Task: estimate the r²SCAN result for Pd6Mg2BP in P-1.
Answer: nearest neighbours (Pd–B) 2.05 Å, nearest neighbours (Pd–P) 2.29 Å and nearest neighbours (Mg–Pd) 2.68 Å